Mo2RuB2 in P4/mbm; DFT (r2SCAN); unit cell volume: 109.9 Å³; number of formula units Z: 2
ZrGeO4 in Cmmm; rSCAN; unit cell volume (12 atoms): 133.6 Å³
trigonal Hf2Ta3VC6 in P-3m1; DFT (r2SCAN); unit cell volume: 134.1 Å³; number of atoms in the cell: 12; volume per atom: 11.18 Å³
RbNi4In6 in P-6m2; DFT (r2SCAN); unit cell volume (Z = 1): 216.6 Å³
orthorhombic Ti3VMo4Pd4 in Pmm2; DFT (PBEsol); unit cell volume (12 atoms): 179.0 Å³; volume per atom: 14.92 Å³
ullmannite-type PdSbS in P2_13; DFT (r2SCAN); unit cell volume: 243.4 Å³; number of formula units Z: 4; volume per atom: 20.28 Å³
tetragonal Nb2FeC2 in P4/mbm; DFT (PBE); unit cell volume (10 atoms): 108.6 Å³; volume per atom: 10.86 Å³
monoclinic GeSi2Te5 in P2_1/c; r2SCAN+rVV10; unit cell volume (Z = 4): 1096 Å³
orthorhombic La3FeSb6 in Cmme; DFT (r2SCAN); unit cell volume: 1176 Å³; number of atoms in the cell: 40; volume per atom: 29.40 Å³
Na2Mn2VSe6 in C2/m; DFT (r2SCAN); unit cell volume: 494.3 Å³; number of formula units Z: 2; volume per atom: 22.47 Å³
monoclinic GaAlBAs3 in Cm; rev-vdW-DF2; unit cell volume (24 atoms): 494.2 Å³
orthorhombic HfSnO3 in Pnma; DFT (r2SCAN); unit cell volume (Z = 4): 283.8 Å³; volume per atom: 14.19 Å³
rhombohedral MgPbS2 in R3m; DFT (PBE); unit cell volume (hexagonal axes): 345.4 Å³; number of formula units Z: 3
orthorhombic GeF2 in P2_12_12_1; DFT (PBEsol); unit cell volume: 190.0 Å³; number of formula units Z: 4
orthorhombic La2RhGa in Amm2; DFT (r2SCAN); unit cell volume: 206.1 Å³; number of atoms in the cell: 8
triclinic LiB22N22 in P-1; r2SCAN+rVV10; unit cell volume: 394.2 Å³; number of atoms in the cell: 45; volume per atom: 8.760 Å³